crystal & space group & functional & Ta-5d N(E$_{F}$) per eV per Ta atom \\
\hline
Ta2Be & I4/mcm & r²SCAN & 0.65 \\